First-principles data

| Formula | Space group | Method | Average electron effective mass [m_0] |
|---|---|---|---|
| monoclinic C5FeTe5 | C2/c | r2SCAN+rVV10 | 2.02 |